DFT results

Task: estimate the DFT (r2SCAN) result for NdAgO2 in R-3m.
Answer: unit cell volume (hexagonal axes) 222.1 Å³, number of formula units Z 3 and volume per atom 18.51 Å³

Q: What does DFT (r2SCAN) give for B2 CoAl in Pm-3m, No. 221?
A: The unit cell volume (2 atoms) is 22.72 Å³.